DFT results

Sr2CuTeO6 in I4/m / r2SCAN+U / cell volume (20 atoms): 251.2 Å³
Cu₂CoO₃ in Pmmn / r²SCAN / cell volume (Z = 2): 120.7 Å³ / volume per atom: 10.06 Å³
ordered Mg₀.₅Zn₀.₅SnAs₂ in I-4 / r²SCAN / cell volume (16 atoms): 423.3 Å³
FePtMn₂ in F-43m / GGA-PBEsol / cell volume: 201.9 Å³ / number of formula units Z: 4